First-principles data

r2SCAN predicts that monoclinic Mn2Te4V (space group C2/m) has a saturation magnetisation μ_0M_s of 0.72 T and a spin polarization P at the Fermi energy of 97 %. r2SCAN gives Ba6CuAg3 (space group P21/m) a saturation magnetisation μ_0M_s of 0.016 T and a spin polarization P at the Fermi energy of -11 %. r2SCAN predicts that monoclinic CPdTi3 (space group C2/m) has a saturation magnetisation μ_0M_s of 0.021 T and a spin polarization P at the Fermi energy of -3 %. r2SCAN+rVV10 predicts that monoclinic Br4EuRa (space group C2/c) has a saturation magnetisation μ_0M_s of 0.38 T. r2SCAN gives cubic NiPtRhZn (space group F-43m) a saturation magnetisation μ_0M_s of 0.42 T. r2SCAN+U predicts that hexagonal Ba3Fe2O9Rh (space group P6_3mc) has a saturation magnetisation μ_0M_s of 0.17 T. r2SCAN predicts that monoclinic Mn2Pu5S12 (space group C2/m) has a saturation magnetisation μ_0M_s of 0.80 T and a spin polarization P at the Fermi energy of 100 %. r2SCAN predicts that cubic FeNi3Se4 (space group P-43m) has a saturation magnetisation μ_0M_s of 0.008 T and a spin polarization P at the Fermi energy of 75 %. r2SCAN+rVV10 gives Cu2PuS3 (space group P21/m) a saturation magnetisation μ_0M_s of 0.41 T and a spin polarization P at the Fermi energy of 76 %. r2SCAN+rVV10 predicts that trigonal Nb3S2Se4 (space group P3m1) has a saturation magnetisation μ_0M_s of 0.15 T and a spin polarization P at the Fermi energy of -57 %. r2SCAN+U gives Cu5SnO4(BO3)2 (space group P21/c) a saturation magnetisation μ_0M_s of 0.063 T. r2SCAN gives Ti3Ni2Rh (space group P4/mmm) a saturation magnetisation μ_0M_s of 0.11 T and a spin polarization P at the Fermi energy of 8 %. r2SCAN gives Zr2FeCu (space group P4/mmm) a saturation magnetisation μ_0M_s of 0.048 T and a spin polarization P at the Fermi energy of -21 %. r2SCAN gives monoclinic Co5Ir (space group C2/m) a saturation magnetisation μ_0M_s of 1.75 T and a spin polarization P at the Fermi energy of -62 %. r2SCAN+rVV10 predicts that BaSr2Zn2Ge2 (space group R-3m) has a saturation magnetisation μ_0M_s of 0.014 T and a spin polarization P at the Fermi energy of -18 %. r2SCAN+U gives rhombohedral In2MnO6Zn (space group R3) a saturation magnetisation μ_0M_s of 0.31 T. r2SCAN predicts that orthorhombic CoSc3 (space group Immm) has a saturation magnetisation μ_0M_s of 0.019 T and a spin polarization P at the Fermi energy of 15 %. r2SCAN+U gives tetragonal CoCu2F9K3 (space group P4/mmm) a saturation magnetisation μ_0M_s of 0.059 T and a spin polarization P at the Fermi energy of 100 %. r2SCAN predicts that orthorhombic GdIn2LaNi4 (space group Pmm2) has a saturation magnetisation μ_0M_s of 0.56 T and a spin polarization P at the Fermi energy of 3 %. r2SCAN predicts that orthorhombic Ni4PdPt (space group Pmmm) has a saturation magnetisation μ_0M_s of 0.63 T and a spin polarization P at the Fermi energy of -75 %. r2SCAN predicts that tetragonal FePd3Sc4 (space group P4/mmm) has a saturation magnetisation μ_0M_s of 0.10 T and a spin polarization P at the Fermi energy of -21 %. r2SCAN+U gives monoclinic CrO5V2 (space group Cc) a saturation magnetisation μ_0M_s of 0.86 T. r2SCAN gives tetragonal Br2F4Rb2Rh (space group I4/mmm) a saturation magnetisation μ_0M_s of 0.058 T. r2SCAN gives tetragonal AlCr4Si (space group P4/mmm) a saturation magnetisation μ_0M_s of 0.12 T and a spin polarization P at the Fermi energy of 41 %. r2SCAN gives cubic AuInNi4 (space group F-43m) a saturation magnetisation μ_0M_s of 0.23 T and a spin polarization P at the Fermi energy of -45 %. r2SCAN predicts that tetragonal CuMnNi2 (space group P4/mmm) has a saturation magnetisation μ_0M_s of 1.22 T and a spin polarization P at the Fermi energy of -53 %. r2SCAN+rVV10 predicts that monoclinic CrNb2S6 (space group C2/m) has a saturation magnetisation μ_0M_s of 0.16 T and a spin polarization P at the Fermi energy of -51 %. r2SCAN gives BaCoUS3 (space group Cmcm) a saturation magnetisation μ_0M_s of 0.084 T. r2SCAN+U predicts that triclinic CrO24P6Sb2V3 (space group P1) has a saturation magnetisation μ_0M_s of 0.025 T. r2SCAN+rVV10 gives orthorhombic AuCsNpS3 (space group Cmcm) a saturation magnetisation μ_0M_s of 0.22 T. r2SCAN+U predicts that trigonal CeCl6MgNa (space group P-31c) has a saturation magnetisation μ_0M_s of 0.048 T. r2SCAN gives tetragonal rutile O2V a saturation magnetisation μ_0M_s of 0.40 T and a spin polarization P at the Fermi energy of 100 %.